Computed values

Crystal  Space group  System  Functional  Remark  E_surf [J m⁻²]  experiment
NiSrGe2(11-20) slab  R-3m  4.0 Å thin film  r2SCAN+rVV10  -  1.1  -
C7H3NO4Pb(100) slab  P21/c  outermost layer a half-occupied layer of H, subsurface H  r2SCAN+rVV10  -  0.1  -
CdBr2Cl3  P1  (-122) surface  r2SCAN+rVV10  perhaps lowered by a distortion  0.2  -
Ta4Ag3LiO12(01-12) slab  R3  -  DFT-r2SCAN  -  1.1  -
BiAuBaSe3(001) slab  P21/m  9.1 Å thin film  WC  doubtful: it includes the strain energy of another functional's geometry  0.3  -
BiAu2Ca2(131) slab  Cmmm  -  r2SCAN+rVV10  -  0.8  -
MgNa2Br2Cl2(021) slab  Pbam  -  r2SCAN+rVV10  -  0.3  -
Ta3TiS6(0001) slab  P6322  -  r2SCAN+rVV10  -  0.9  -
Fe  P6/mmm  (10-10) surface, 4.5 Å film  MACE-MPA-0 (machine-learned potential)  -  2.1  Fe (δ, Im-3m): mean surface energy = 2.22 J/m² (high temperature, printed temperature unit doubtful)
Ca2GaGeN  P21/m  (012) surface  DFT-r2SCAN  -  0.8  -
Fr2AsOF5(100) slab  I4mm  12.7 Å thin film  SCAN  doubtful: it includes the strain energy of another functional's geometry  0.2  -
SnCoNb half-Heusler(210) slab  -  non-spin-polarized  DFT-r2SCAN  -  2.5  -
Al9Co3Y2(100) slab  Cmcm  outermost layer CoAl2, subsurface Y  DFT-r2SCAN  -  1.8  -
ferroelectric orthorhombic HfO2(100) slab  -  -  DFT-r2SCAN  -  1.7  -
In2Sr4N(102) slab  I41/amd  -  DFT-r2SCAN  perhaps lowered by a distortion  0.7  -
KGeVCl6(11-20) slab  P312  13.0 Å thin film  DFT-HSE06  -  0.1  -
KNa2VSe4  I-42m  (100) surface, 11.2 Å film  BEEF-vdW  doubtful: it includes the strain energy of another functional's geometry  0.2  -
MgPtIn  F-43m  (110) surface, 8.9 Å film  DFT-PBEsol  -  1.0  -
Nb4Ta4CuAg7O24(110) slab  I4mm  -  DFT-r2SCAN  -  1.0  -
Pd4AgSn  C2/m  (100) surface, 8.4 Å film  DFT-r2SCAN  -  1.5  -
Zr3Mg(100) slab  Pmmn  10.3 Å thin film  DFT-HSE06  doubtful: it includes the strain energy of another functional's geometry  1.6  -
Cu8Ni(001) slab  I4/mmm  5.3 Å thin film  AM05  doubtful: it includes the strain energy of another functional's geometry  2.3  -
orthorhombic ZrCaO3(100) slab  Pnma  -  r2SCAN+rVV10  -  1.6  -
Ba4ScO4  I4/m  (112) surface  DFT-PBEsol  -  0.5  -